Calculated properties

When HgTl₂O₂ (C2/m) is calculated with r²SCANh, the volume of the conventional unit cell is 231.7 Å³ and the number of atoms in the cell is 10.

We ran DFT-PBE on In₂CO (P3m1) and found that its volume of the conventional unit cell (Z = 1) is 68.23 Å³.

We ran DFT-r2SCAN on Zn₂Mn₆CN (P4/mmm) and found that its volume of the conventional unit cell (10 atoms) is 125.8 Å³.

We ran DFT-r2SCAN on K2Tl4(CO3)3 (Cm) and found that its volume of the conventional unit cell is 676.8 Å³ and its number of atoms in the cell is 36.

We ran optB88-vdW on NbCaB₄ (P6/mmm) and found that its volume of the conventional unit cell is 63.15 Å³ and its number of formula units Z is 1.

We ran DFT-r2SCAN on SrCu2Al3 (P6/mmm) and found that its volume of the conventional unit cell is 107.5 Å³ and its number of atoms in the cell is 6.

We ran r²SCAN+D3(BJ)-ATM on scheelite lutetium orthovanadate and found that its volume of the conventional unit cell (24 atoms) is 269.7 Å³ and its volume per atom is 11.24 Å³.

When GaCuTeS (Cc) is calculated with DFT-r2SCAN, the volume of the conventional unit cell is 361.9 Å³, the number of atoms in the cell is 16 and the volume per atom is 22.62 Å³.

When BSe (P-3m1) is calculated with PBEsol+D3(BJ), the volume of the conventional unit cell is 61.22 Å³ and the number of atoms in the cell is 4.

We ran r²SCAN+rVV10 on K2NaCaCl5 (Cmc21) and found that its volume of the conventional unit cell (Z = 4) is 982.1 Å³ and its volume per atom is 27.28 Å³.

When CoFe₃N₄ (P-43m) is calculated with DFT-PBEsol, the volume of the conventional unit cell is 74.27 Å³, the number of formula units Z is 1 and the volume per atom is 9.283 Å³.

When ZnYRbSe₃ (Cmcm) is calculated with DFT-r2SCAN, the volume of the conventional unit cell (Z = 4) is 694.1 Å³.

When In₂BSb₃ (Imm2) is calculated with DFT-r2SCAN, the volume of the conventional unit cell (Z = 2) is 344.2 Å³.

We ran HSE06+D3 on stannite CdCu₂SiTe₄ (I-42m) and found that its volume of the conventional unit cell (Z = 2) is 428.2 Å³ and its volume per atom is 26.76 Å³.

When K3SiTe3 (C2/m) is calculated with r²SCAN+rVV10, the volume of the conventional unit cell is 1024 Å³, the number of formula units Z is 4 and the volume per atom is 36.57 Å³.

We ran DFT-HSE06 on Sc2BN3 (C2/m) and found that its volume of the conventional unit cell is 257.6 Å³ and its number of atoms in the cell is 24.

We ran DFT-r2SCAN on Ga₅MoEr (P4/mmm) and found that its volume of the conventional unit cell (7 atoms) is 128.4 Å³.

When ZrHf₃C₂Te₂ (P3m1) is calculated with DFT-PBEsol, the volume of the conventional unit cell (8 atoms) is 137.7 Å³.

When BiAu₂Sr₂ (Cmmm) is calculated with HSEsol, the volume of the conventional unit cell (Z = 2) is 275.2 Å³.

We ran DFT-r2SCAN on chalcopyrite CuGaSe2 (I-42d) and found that its volume of the conventional unit cell (16 atoms) is 349.0 Å³.

We ran DFT-r2SCAN on NaAuGeSe2 (P2/c) and found that its volume of the conventional unit cell (Z = 2) is 256.6 Å³.

When W₂GdRbO₈ (C2/c) is calculated with r²SCAN+U, the volume of the conventional unit cell (Z = 4) is 653.3 Å³ and the volume per atom is 13.61 Å³.

When CaPtIn5 (P4/mmm) is calculated with PET-OMat-S (machine-learned potential), the volume of the conventional unit cell (7 atoms) is 171.3 Å³ and the volume per atom is 24.47 Å³.

We ran r²SCAN+rVV10 on C18H10S2 (P21/c) and found that its volume of the conventional unit cell is 612.6 Å³, its number of formula units Z is 2 and its volume per atom is 10.21 Å³.

When LaSbRu₂O₆ (R3) is calculated with PET-OMat-S (machine-learned potential), the volume of the conventional unit cell (hexagonal axes) is 373.2 Å³ and the number of formula units Z is 3.

We ran DFT-PBEsol on Au₄PdSc (C2/m) and found that its volume of the conventional unit cell is 201.3 Å³, its number of formula units Z is 2 and its volume per atom is 16.78 Å³.

We ran DFT-r2SCAN on TaHf₅As₃ (Pnnm) and found that its volume of the conventional unit cell is 687.2 Å³, its number of formula units Z is 4 and its volume per atom is 19.09 Å³.

When Ag2SbS3 (Imm2) is calculated with DFT-HSE06 (remark: doubtful: it relaxed to a cell whose proportions differ from the given one's by over 8%), the volume of the conventional unit cell is 298.6 Å³ and the number of atoms in the cell is 12.

When Co₄LuYGe₄ (Cmmm) is calculated with DFT (LDA), the volume of the conventional unit cell (20 atoms) is 295.0 Å³.

When La₆P₅F (C2/m) is calculated with r²SCAN+rVV10, the volume of the conventional unit cell (24 atoms) is 629.8 Å³ and the volume per atom is 26.24 Å³.

We ran vdW-DF3-opt2 on RbZnGaBr6 (P312) and found that its volume of the conventional unit cell (9 atoms) is 291.1 Å³.

We ran revPBE on alpha-calcium tetraborate and found that its volume of the conventional unit cell (96 atoms) is 1023 Å³ and its volume per atom is 10.66 Å³.